Calculated properties

compound	symmetry	system	method	MLIP transition-state energy for NH3 dissociation on MLIP-relaxed structures [eV]	machine learning force field (MLFF) energy of nondissociative NH3 adsorption at MLFF-relaxed geometries [eV]	MLIP energy of adjacent coadsorbed NH3 fragments (MLIP-relaxed structures) [eV]
lanthanum zinc antimonide (LaZnSb2)	P4/nmm, no. 129	(112) slab	PET-MAD	0.27	-1.03	0.04